{"formula": "monoclinic LiV₅Cu₆O₁₂", "sg": "C2", "xc": "DFT-r2SCAN", "remark": "another spin order may be lower", "total moment μ_tot [μB per formula unit]": 7.99}